DFT results

When rhombohedral ZnSc$_8$Hf$_3$Ti$_4$N$_{16}$ [R3m, #160] is calculated with r²SCAN, the net moment is 0.00 μB/formula unit.

We ran r2SCAN+rVV10 on AgI3 [C2] and found that its net moment is 0.00 μB/formula unit.

When NaTlO [Pnma] is calculated with r2SCAN+rVV10, the net moment is 0.00 μB/formula unit.

When rhombohedral chromium(III) fluoride [R$\bar{3}$c, #167] is calculated with PBEsol+U (remark: other calculations of this phase find no net moment), the net moment is 3.0 μB/formula unit.

When monoclinic SrCoMnN$_2$ [Cc, #9] is calculated with r²SCAN, the net moment is 0.00 μB/formula unit.

We ran r²SCAN on Na4GaAl2Ge3O12Br [Cc] and found that its net moment is 0.00 μB/formula unit.

When NiTa2Br12 [P-1] is calculated with r2SCANh (remark: another spin order may be lower), the net moment is 2.00 μB/formula unit.

We ran HSE06 on TlPdF3 [Pm-3m] and found that its net moment is 0.00 μB/formula unit.